First-principles data

cubic Ag₂O [#224] by WC -> cell volume V (Z = 2) 104.8 Å³, volume per atom 17.46 Å³
orthorhombic YMnC₂ [#63] by r²SCAN -> cell volume V (Z = 4) 194.1 Å³
trigonal Ni₂Sb₂Te₅ [#164] by r²SCAN+rVV10 -> cell volume V 1613 Å³, number of formula units Z 7
monoclinic Sc₅S₆ [#12] by r²SCAN+rVV10 -> cell volume V (22 atoms) 414.3 Å³
orthorhombic Ir₃Pt₄ [#44] by SevenNet-0 (machine-learned potential) -> cell volume V (14 atoms) 213.8 Å³
cubic Cs₂FeAlO₄ [#216] by r²SCAN+U -> cell volume V 583.4 Å³, number of atoms in the cell 32, volume per atom 18.23 Å³
orthorhombic TaMo₅ [#65] by MACE-MPA-0 (machine-learned potential) -> cell volume V (Z = 2) 193.2 Å³
Fe14NiIr [Cmmm] by r²SCAN -> cell volume V 382.1 Å³, number of atoms in the cell 32
HfPd4In3 [I4/mmm] by r²SCAN -> cell volume V 280.5 Å³, number of atoms in the cell 16
Hf4GaGeC2 [P-6m2] by MACE-MPA-0 (machine-learned potential) -> cell volume V 129.2 Å³, number of formula units Z 1
hexagonal La₆GaSb₂ [#189] by GGA-PBEsol -> cell volume V (9 atoms) 274.5 Å³
tetragonal Ir₂Ni₄Al₂C [#123] by DFT-LDA -> cell volume V (9 atoms) 102.2 Å³
monoclinic PbCoF₄ [#12] by SevenNet-0 (machine-learned potential) -> cell volume V 190.9 Å³, number of atoms in the cell 12
hexagonal Ni₃Cu₃Sn₂ [#187] by AM05 -> cell volume V 104.1 Å³, number of formula units Z 1
tetragonal Hf₅Au₃ [#123] by r²SCAN -> cell volume V 160.2 Å³, number of formula units Z 1
monoclinic CdHgVO₄ [#8] by HSE -> cell volume V 192.3 Å³, number of atoms in the cell 14, volume per atom 13.74 Å³
monoclinic FeCoPd₄Ni₅ [#8] by r²SCAN -> cell volume V (22 atoms) 273.2 Å³
monoclinic Ag₃Sn₅Bi₂ [#6] by r²SCAN+rVV10 -> cell volume V 2368 Å³, number of formula units Z 8
Y2AuCu [P4/mmm] by HSE -> cell volume V 89.46 Å³, number of formula units Z 1
AlB6N7 [R3] by GFN1-xTB (tight binding) -> cell volume V (hexagonal axes, Z = 3) 422.3 Å³
orthorhombic Ba₂ZnTeF₄ [#38] by r²SCAN -> cell volume V (16 atoms) 324.3 Å³, volume per atom 20.27 Å³
monoclinic NaAlGe₂O₆ [#15] by r²SCAN -> cell volume V (40 atoms) 519.2 Å³, volume per atom 12.98 Å³
monoclinic Ti₃RhCo₄Ir₄ [#10] by r²SCAN (remark: doubtful: two programs disagree under PBEsol) -> cell volume V (Z = 1) 160.4 Å³
tetragonal AuInO₂ [#123] by r²SCAN+D3(BJ) -> cell volume V 58.62 Å³, number of formula units Z 1, volume per atom 14.65 Å³